Computed values

Calculations on AlSAt (space group #29) with r²SCAN+rVV10 yield a conventional cell volume of 383.2 Å³ and a number of formula units Z of 4.
Calculations on AlB3As4 (space group #160) with HSE06 hybrid DFT yield a conventional cell volume (hexagonal axes) of 376.5 Å³, a number of atoms in the cell of 24 and a volume per atom of 15.69 Å³.
With MS-B86bl, we obtain for MgPd5Se (space group #123) a conventional cell volume of 110.6 Å³, a number of formula units Z of 1 and a volume per atom of 15.80 Å³.
With r²SCAN+rVV10, we obtain for Ca2SCl2 (space group #166) a conventional cell volume (hexagonal axes) of 383.7 Å³ and a number of formula units Z of 3.
With r²SCAN+SOC, we obtain for Ir2Hg5 (space group #12) a conventional cell volume (14 atoms) of 309.3 Å³ and a volume per atom of 22.09 Å³.
With r2SCAN meta-GGA, we obtain for ThCoNiGa2 (space group P4/nmm) a conventional cell volume of 168.2 Å³, a number of atoms in the cell of 10 and a volume per atom of 16.82 Å³.
Calculations on LaSc3As4Te4 (space group #6) with GGA-PBEsol yield a conventional cell volume (Z = 1) of 277.5 Å³ and a volume per atom of 23.12 Å³.
With r2SCAN meta-GGA, we obtain for Na2CS3 (space group C2/c) a conventional cell volume (24 atoms) of 636.0 Å³ and a volume per atom of 26.50 Å³.
With GGA-PBEsol, we obtain for Al3PAsSb (space group #156) a conventional cell volume (6 atoms) of 144.3 Å³ and a volume per atom of 24.05 Å³.
Calculations on CsCdAs3O6 (space group R3) with MACE-MPA-0 (machine-learned potential) yield a conventional cell volume (hexagonal axes) of 716.8 Å³ and a number of atoms in the cell of 33.
Calculations on HfTi3 (space group #194) with r2SCAN meta-GGA yield a conventional cell volume of 148.7 Å³ and a number of formula units Z of 2.
Calculations on AgCuAl (space group P3m1) with PET-OMat-S (machine-learned potential) yield a conventional cell volume of 45.37 Å³ and a number of formula units Z of 1.
With PET-OMAD-S (machine-learned potential), we obtain for chalcopyrite CuGaSe2 (space group I-42d) a conventional cell volume of 343.7 Å³ and a number of formula units Z of 4.
With r²SCAN+D3(BJ), we obtain for Y2CBrCl (space group #1) a conventional cell volume (15 atoms) of 341.7 Å³ and a volume per atom of 22.78 Å³.
Calculations on Ba3Si6O12N2 (space group #148) with r2SCAN meta-GGA yield a conventional cell volume (hexagonal axes, Z = 3) of 948.1 Å³.
With GGA-PBEsol, we obtain for WMo (space group R-3m) a conventional cell volume (hexagonal axes, 6 atoms) of 95.53 Å³.
Calculations on TlCu16Al15Te16S16 (space group #1) with B3LYP yield a conventional cell volume of 1544 Å³ and a number of formula units Z of 1.
Calculations on titanium dioxide (TiO2) (space group #180) with MS2 yield a conventional cell volume of 181.4 Å³, a number of atoms in the cell of 9 and a volume per atom of 20.16 Å³.
With MACE-MPA-0 (machine-learned potential), we obtain for CsAlTe2 (space group #71) a conventional cell volume of 681.9 Å³ and a number of atoms in the cell of 16.
Calculations on Ge5Sn (space group #164) with r2SCAN meta-GGA yield a conventional cell volume of 297.8 Å³, a number of atoms in the cell of 12 and a volume per atom of 24.82 Å³.
Calculations on TiNbCo2Si2 (space group #8) with HSE06 hybrid DFT yield a conventional cell volume (Z = 2) of 173.5 Å³.
With revTPSS, we obtain for Sc2IrCo (space group #123) a conventional cell volume (4 atoms) of 63.04 Å³.
With r2SCAN meta-GGA, we obtain for D022 titanium trialuminide a conventional cell volume of 125.3 Å³ and a number of atoms in the cell of 8.
With r²SCAN0, we obtain for Ba7Sr8Pd(O2)16 (space group P1) a conventional cell volume (48 atoms) of 734.9 Å³.